{"compound": "Th2PaAuAs2", "space_group": "P-3m1, #164", "system": "no spin", "method": "r2SCAN+rVV10", "theoretical VBM–CBM gap [eV]": 0.0}
{"compound": "ZrO2", "space_group": "Pca21", "method": "HSE06@PBE", "theoretical VBM–CBM gap [eV]": 5.9, "expt.": "ZrO2 (phase not stated): band gap = 5.6 eV"}
{"compound": "ordered Cd0.5Zn0.5Te0.25Se0.75", "space_group": "C2, #5", "method": "G0W0 with spin-orbit coupling", "theoretical VBM–CBM gap [eV]": 1.8}
{"compound": "Ca4BiS2", "space_group": "Cmcm, #63", "method": "hybrid DFT (HSE06)", "theoretical VBM–CBM gap [eV]": 0.7}
{"compound": "MgVP2O7", "space_group": "C2", "method": "hybrid DFT (HSE06)", "theoretical VBM–CBM gap [eV]": 4.2}
{"compound": "Co3IrPt8", "space_group": "C2/m, #12", "method": "PBEsol+DMFT", "theoretical VBM–CBM gap [eV]": 0.0}
{"compound": "LiAgGa2Te4", "space_group": "I-42m, #121", "method": "DFT-PBEsol", "theoretical VBM–CBM gap [eV]": 0.3}
{"compound": "Cs4ZnBeSn2Te8", "space_group": "Cc", "method": "hybrid DFT (HSE06)", "theoretical VBM–CBM gap [eV]": 1.2}
{"compound": "Xe (xenon)", "space_group": "Fm-3m, #225", "system": "started as fcc", "method": "PBEsol+D3", "theoretical VBM–CBM gap [eV]": 6.1, "expt.": "Xe (solid, Fm-3m): band gap = 9.28 eV (exciton absorption spectrum)"}
{"compound": "ScCrGe2", "space_group": "Pbam, #55", "method": "DFT (r2SCAN)", "theoretical VBM–CBM gap [eV]": 0.0}
{"compound": "Sn2BiSb", "space_group": "R-3m, #166", "method": "hybrid DFT (HSE06)", "theoretical VBM–CBM gap [eV]": 0.0}
{"compound": "ordered InAs0.2Sb0.8", "space_group": "R3m, #160", "system": "+4.5% biaxial strain in the (0001) plane", "method": "optB88-vdW", "theoretical VBM–CBM gap [eV]": 0.0}